Calculated properties

| Formula | Space group | Case | Method | PM-state E_gap (DMFT) [eV] | Largest persistent on-site moment along one axis in the paramagnetic DMFT solution [μB] | Maximum DMFT instantaneous local moment √⟨m_z²⟩ [μB] |
|---|---|---|---|---|---|---|
| MnCu | P4/mmm | double counting: fixed, kelvin: 600 | PBEsol+DMFT at 600 K with a fixed double counting, paramagnetic | 0.0 | 3.7 | 3.79 |
| KMn4AsSe3 | Amm2 | double counting: following, kelvin: 600 | PBEsol+DMFT at 600 K, paramagnetic | 1.9 | 4.7 | 4.69 |